r2SCAN+D3(BJ) predicts that MgLa<sub>2</sub>Hg<sub>3</sub> (space group P4/mmm) has a formation energy of -0.5 eV per atom.
DFT (r2SCAN) gives Dy<sub>6</sub>Zn<sub>23</sub> (space group Fm-3m) a states at the Fermi level of 0.31 per eV per atom.